DFT results

SrPbHf2O6 (Imm2) by optB86b-vdW (remark: doubtful: it includes the strain energy of another functional's geometry) -> E_form -3.23 eV/atom
TiCoPtAl (I-4m2) by r²SCAN-L -> E_form -0.75 eV/atom